First-principles data

According to LDA, LaCo$_3$Cu$_2$ (P6/mmm, #191) has a magnetic moment per atom of 0.58 μB/atom.
At the r2SCAN with HSE06 band edges level, V on Zn's site in Zn2VN3 (Cmc21) (in equilibrium with the phases into which the crystal would decompose) (remark: further charges may be stable) shows a formation energy at the VBM for charge state +3 of -3.15 eV, a formation energy at the VBM for charge state +2 of -2.06 eV and a formation energy at the VBM for charge state +1 of -0.62 eV.
According to r2SCAN, half-Heusler ZrPtSn (remark: signs depend on the cell's orientation) has a piezoelectric stress coefficient e$_{14}$ of -0.02 C/m2.
At the r2SCAN level, YSc2Al2 (P4/mbm) shows an optical absorption per unit volume of a small spherical particle in water between 400 and 700 nm of 24 μm²/μm³ and an optical absorption per unit volume of a small spherical particle in water between 700 and 1350 nm of 6.7 μm²/μm³.
According to r2SCAN, Pd$_2$Pt$_3$Ag (P4/mmm, #123) has a Pd 4d PDOS at E$_F$ (states/eV/Pd atom) of 1.24, a Pt 5d PDOS at E$_F$ (states/eV/Pt atom) of 1.23 and an Ag 4d PDOS at E$_F$ (states/eV/Ag atom) of 0.13.
At the r2SCAN level, ScHf (P-6m2) shows a free-carrier plasma energy without interband screening of 3.52 eV, a first (lowest) plasmon energy of 8.27 eV, a solar absorptance of an opaque sample of 45 %, a VLT (10 nm film) of 21 %, a hyperbolic spectral bandwidth Δ(ħω) of 0.00 eV and a mean interband ε″ (800–2500 nm) of 27.
At the MACE-MPA-0 (machine-learned potential) level, In$_2$HfSiO$_7$ (Cm, #8) shows a compression modulus of 112 GPa.
According to r2SCAN, Sc$_4$SeS$_3$ (P6$_3$/mmc, #194) has a maximum ρλ over the transport axes of 35.2 ×10⁻¹⁶ Ω m².
At the r2SCAN shifted to the HSE06 gap level, PtSiS (P213) shows a zero-frequency electronic refractive index of 3.67, an electronic part of the relative permittivity (ε$_{el}$) of 13.5, a n(589 nm) of 4.44, an E$_{onset}$ (direct absorption, α = 1/μm) of 2.21 eV, a computed energy difference ΔE (absorption onset minus band gap) of 0.26 eV and an E$_{onset}$ (direct absorption, α = 10/μm) of 2.48 eV.
According to PBEsol0, Cs$_4$ZnCdSb$_2$H$_2$ (Pm, #6) (ε_[001] = +1%, uniaxial) has a computed bandgap of 2.50 eV.
At the r2SCAN level, Ag3RuI2F6 (C2/m) shows a size of the spin moment per ruthenium atom with spin-orbit interaction included of 1.56 μ_B.
At the r2SCAN level, Fe$_6$AlSi (P4/mmm, #123) shows a reflectivity at 450 nm of 53 %, a reflectivity at 550 nm of 62 %, a reflectivity at 633 nm of 67 % and a reflectivity at 650 nm of 66 %.
According to r2SCAN, Li4NbO4 (I4/m) has a Bader partial charge averaged over Li sites of 0.89 e, a Bader partial charge averaged over Nb sites of 2.21 e and a Bader partial charge averaged over O sites of -1.44 e.
At the HSE06 level, ZnBeTe$_2$ (R3m, #160) shows a computed minimum vertical gap between the valence and conduction bands of 3.02 eV, a bandgap calculated with spin–orbit coupling (SOC) of 2.27 eV and a computed smallest direct gap including spin–orbit coupling (SOC) of 2.71 eV.
According to r2SCAN+rVV10, La$_3$CuGeSe$_7$ (P6$_3$, #173) (T = 600 K) has a 50% thermal conductivity accumulation frequency of 32 1/cm and a 90% thermal conductivity accumulation frequency of 77 1/cm.
According to r2SCAN+rVV10 with HSE06 band edges, O vacancy in C11H13ClN2O2 (P21) (site 2a at 0.41 0.95 0.15) has a (0/-) charge transition level above the VBM of 3.89 eV and a (0/-) charge transition level below the CBM of 0.28 eV.